Calculated properties

monoclinic As4BeSi2Zn (C2) was studied in DFT-PBEsol, where its volume of the unit cell (48 atoms) equals 965.3 Å³.

Within DFT-HSE06, orthorhombic CaCd2MgTe4 (Pmn21) is found to have a conventional cell volume of 594.6 Å³, a number of formula units Z of 2 and a volume per atom of 37.16 Å³.

Within DFT-r2SCAN, cubic IrRh7 (Fm-3m) is found to have a conventional cell volume (32 atoms) of 440.6 Å³.

hexagonal NZr (P-62m) was studied in DFT-PBEsol, where its volume of the unit cell (6 atoms) equals 77.30 Å³.

Within DFT-r2SCAN, tetragonal BaGa2Tl2 (I4/mmm) is found to have a unit cell volume (Z = 2) of 274.5 Å³ and a volume per atom of 27.45 Å³.

Within AM05, CaBi2 (Cmcm) is found to have a unit cell volume of 366.5 Å³, a number of atoms in the cell of 12 and a volume per atom of 30.54 Å³.

Within DFT-r2SCAN, tetragonal FeO4Y2 (I4/mmm) is found to have a conventional cell volume (Z = 2) of 169.2 Å³ and a volume per atom of 12.09 Å³.

Within DFT-HSE06, ScPd6Si2 (P-62m) is found to have a cell volume V of 133.7 Å³ and a number of atoms in the cell of 9.

Within mBEEF, tetragonal Hf4MoSi4Ti (P4/m) is found to have a cell volume (Z = 1) of 164.6 Å³.

Within PBEsol0, orthorhombic AsSnSr4 (Cmcm) is found to have a unit-cell volume of 832.4 Å³ and a number of atoms in the cell of 24.

orthorhombic RuSSe (Pmn21) was studied in DFT-r2SCAN, where its volume of the unit cell equals 101.3 Å³ and its number of atoms in the cell equals 6.

KNaOs2O6 (Imma) was studied in DFT-r2SCAN, where its volume of the unit cell equals 540.8 Å³, its number of formula units Z equals 4 and its volume per atom equals 13.52 Å³.

SbNiO3 (R-3c) was studied in revPBE, where its unit-cell volume (hexagonal axes, Z = 6) equals 339.8 Å³.

cubic CuGaPtZn (F-43m) was studied in MACE-MPA-0 (machine-learned potential), where its conventional cell volume (Z = 4) equals 225.7 Å³.

Within DFT (LDA), SrSnO3 (Imma) is found to have a unit cell volume (20 atoms) of 262.3 Å³.

Within vdW-DF-C09, tetragonal Cs2Mg2PSb (P4mm) is found to have a cell volume of 188.3 Å³ and a number of atoms in the cell of 6.